DFT results

TlInSe2 in Fd-3m; HSE06; computed smallest direct band-gap energy Eg,dir: 1.01 eV; vs experiment: TlInSe2 (TlSe type, I4/mcm): smallest direct gap = 1.36 eV (single crystal, forbidden direct transition, extrapolated to zero pressure, optical absorption)
C6H7K2NO9S in P-1; r²SCAN+rVV10; computed smallest direct band-gap energy Eg,dir: 2.08 eV
C11H10CdN2O5 in P-1; r²SCAN+rVV10; computed smallest direct band-gap energy Eg,dir: 3.32 eV
half-Heusler RhScTe; HSE06; computed smallest direct band-gap energy Eg,dir: 1.00 eV; computed electronic band gap Eg with SOC included: 0.92 eV
SnIn2ZnO6 in R3; r²SCANh; computed smallest direct band-gap energy Eg,dir: 2.89 eV; computed electronic band gap Eg with SOC included: 2.84 eV; density: 7.09 g/cc; E_hull (compound itself excluded from the hull): 41 meV atom⁻¹
ScLiCs2At6 in Fm-3m; HSE06; computed smallest direct band-gap energy Eg,dir: 2.79 eV; computed electronic band gap Eg with SOC included: 2.26 eV; computed smallest direct gap including spin–orbit coupling (SOC): 2.26 eV
MnRhO4 in I41md; HSE06; computed smallest direct band-gap energy Eg,dir: 0.91 eV
CdI2-type SiS2 in P-3m1; HSE06+D3; computed smallest direct band-gap energy Eg,dir: 2.89 eV; density: 2.97 g/cc; E_hull (compound itself excluded from the hull): 39 meV atom⁻¹; vs experiment: SiS2 (orthorhombic, Ibam): density = 2.04 g/cm³
U2CeK3O9 in P3m1; HSE06; computed smallest direct band-gap energy Eg,dir: 2.85 eV
GeBr2 in P21/c; HSE06; computed smallest direct band-gap energy Eg,dir: 3.52 eV; computed electronic band gap Eg with SOC included: 3.44 eV
BaSn(OH)6 in P21/c; HSE06; computed smallest direct band-gap energy Eg,dir: 5.69 eV; computed electronic band gap Eg with SOC included: 5.64 eV; computed smallest direct gap including spin–orbit coupling (SOC): 5.68 eV
Mg2SiO4 in Cmc21; HSE06; computed smallest direct band-gap energy Eg,dir: 6.75 eV; vs experiment: Mg2SiO4 (forsterite, Pnma): band gap = 8.7 eV (300 K, normal-incidence specular reflectance)
SnP2O6 in Cc; HSE06; computed smallest direct band-gap energy Eg,dir: 5.20 eV; computed electronic band gap Eg with SOC included: 4.93 eV; computed smallest direct gap including spin–orbit coupling (SOC): 5.15 eV
TiHfS6 in Pm; HSE06; computed smallest direct band-gap energy Eg,dir: 1.50 eV; computed electronic band gap Eg with SOC included: 1.46 eV; computed smallest direct gap including spin–orbit coupling (SOC): 1.49 eV
AlV2Nb in Fm-3m; HSE06; computed smallest direct band-gap energy Eg,dir: 1.33 eV
ScBiBr6 in C2; HSE06; computed smallest direct band-gap energy Eg,dir: 4.21 eV; computed electronic band gap Eg with SOC included: 3.11 eV; computed smallest direct gap including spin–orbit coupling (SOC): 3.18 eV
CsHgAmSe3 in Cmcm; HSE06; computed smallest direct band-gap energy Eg,dir: 1.43 eV
CuLuSrS3 in Cmcm; HSE06; computed smallest direct band-gap energy Eg,dir: 2.48 eV
Cu3Ca6N5 in P42mc; HSE06; computed smallest direct band-gap energy Eg,dir: 2.02 eV; computed electronic band gap Eg with SOC included: 1.94 eV
AgBS2 in I-42d; HSE06; computed smallest direct band-gap energy Eg,dir: 3.14 eV; computed electronic band gap Eg with SOC included: 2.99 eV
MoTaRa2O6 in Fm-3m; r²SCAN+U; computed smallest direct band-gap energy Eg,dir: 2.53 eV; computed electronic band gap Eg with SOC included: 2.08 eV
Pr2TiO5 in Pnma; r2SCAN (remark: 4f levels left out); computed smallest direct band-gap energy Eg,dir: 4.00 eV
AlKH4 in Pnma; HSE06; computed smallest direct band-gap energy Eg,dir: 6.17 eV
Sn2Ag14Te9 in P-1; HSE06; computed smallest direct band-gap energy Eg,dir: 0.96 eV; computed electronic band gap Eg with SOC included: 0.78 eV; computed smallest direct gap including spin–orbit coupling (SOC): 0.78 eV
BiLi5O5 in C2/m; HSE06; computed smallest direct band-gap energy Eg,dir: 3.56 eV; computed electronic band gap Eg with SOC included: 3.07 eV; computed smallest direct gap including spin–orbit coupling (SOC): 3.61 eV
C10H13NO5 in P-1; r²SCAN+rVV10; computed smallest direct band-gap energy Eg,dir: 2.78 eV
MnGdSbO6 in P312; HSE06; computed smallest direct band-gap energy Eg,dir: 4.32 eV; computed electronic band gap Eg with SOC included: 4.17 eV
HfSe in I41md; HSE06; computed smallest direct band-gap energy Eg,dir: 0.25 eV; computed electronic band gap Eg with SOC included: 0.00 eV
Ge3N4 in P-43m; HSE06; computed smallest direct band-gap energy Eg,dir: 3.16 eV
C15H15N5O4 in P-1; HSE06; computed smallest direct band-gap energy Eg,dir: 2.12 eV; computed electronic band gap Eg with SOC included: 2.08 eV
CuV2O6 in P-1; r2SCAN; computed smallest direct band-gap energy Eg,dir: 1.72 eV
ZnBaOS in Cmcm; B3LYP; computed smallest direct band-gap energy Eg,dir: 3.80 eV